We ran DFT-HSE06 on a Sn_{Si} center in a-Si₃₆.₃₆O₄₅.₄₅N₁₈.₁₈ (mean across sites) (remark: this method missed its lab check in oxides; a learned potential made the glass; HSE06 spreads holes too much in silica) and found that its vertical level above valence band (charge 0 to -1) is 5.44 eV, its vertical level below conduction band (charge 0 to -1) is 0.01 eV, its vertical level above valence band (charge -1 to 0) is 1.59 eV, its vertical level below conduction band (charge -1 to 0) is 3.86 eV, its vertical level above valence band (charge -2 to -1) is 1.96 eV and its vertical level below conduction band (charge -2 to -1) is 3.45 eV.

We ran DFT-HSE06 on an Agᵢ center in a-Si₄₂.₈₆N₅₇.₁₄ (mean across sites) (remark: this method missed its lab check in oxides; a learned potential made the glass) and found that its vertical level above valence band (charge 0 to +1) is 1.27 eV, its vertical level below conduction band (charge 0 to +1) is 2.95 eV, its vertical level above valence band (charge 0 to -1) is 3.41 eV and its vertical level below conduction band (charge 0 to -1) is 0.89 eV.